Calculated properties

When tetragonal B1 N3 Sr3 (P4/mmm, no. 123) (temperature: 900, bands: hse06, carriers: electrons, doping: 19) is calculated with phonons at Γ and the response to a field (r2SCAN), the static permittivity, as AMSET was given it is 19.4 and the polar phonon's effective energy is 48 meV.

We ran phonons at Γ and the response to a field (r2SCAN) on Cd2PI (I-42d) and found that its static permittivity, as AMSET was given it is 12.0 and its polar phonon's effective energy is 13 meV.